Computed values

Task: estimate the r2SCAN result for Sc2Mg2Zn in I4/mmm.
Answer: net magnetization 0.00 μ_B/atom

Task: estimate the LDA result for trigonal ordered PtReSe<sub>2.5</sub>Te<sub>1.5</sub> in P3m1.
Answer: net magnetization 0.00 μ_B/atom

Task: estimate the r2SCAN result for La6Al2Sn in Immm.
Answer: net magnetization 0.08 μ_B/atom

Q: What does r2SCAN give for monoclinic Ca<sub>4</sub>IrSb (calcium iridium antimonide) in C2/c?
A: The net magnetization is 0.04 μ_B/atom.

Task: estimate the r2SCAN result for orthorhombic BaCaF<sub>5</sub> (barium calcium fluoride) in Pmmm.
Answer: net magnetization 0.14 μ_B/atom

Q: What does r2SCAN give for orthorhombic Zr-In-Bi compound Zr<sub>12</sub>In<sub>3</sub>Bi in Pmmm?
A: The net magnetization is 0.15 μ_B/atom.

Q: What does r²SCAN+U give for monoclinic LiTlRhMo<sub>2</sub>O<sub>15</sub>P<sub>3</sub> in P2<sub>1</sub>/m?
A: The net magnetization is 0.00 μ_B/atom.

Q: What does HSE06 give for the (001) tetragonal Mn-Ni compound MnNi<sub>2</sub> surface in I4<sub>1</sub>/amd (21.5 Å thick film)?
A: The net magnetization is 1.74 μ_B/atom.

Q: What does PBEsol give for monoclinic BaV<sub>3</sub>O<sub>8</sub> (barium vanadium oxide) in C2/m (-1% (001) biaxial strain)?
A: The net magnetization is 0.08 μ_B/atom.

Q: What does PBEsol give for MnCu5Al in P4/mmm (on the lattice of MnAu5Al)?
A: The net magnetization is 0.00 μ_B/atom.

Task: estimate the r²SCAN+U result for beta-VTeO<sub>4</sub> in P2<sub>1</sub>/c (remark: the magnetic order is undecided).
Answer: net magnetization 0.17 μ_B/atom

Task: estimate the r2SCAN result for rhombohedral Sc-Ni-Pb compound Sc<sub>4</sub>Ni<sub>3</sub>Pb<sub>4</sub> in R3.
Answer: net magnetization 0.00 μ_B/atom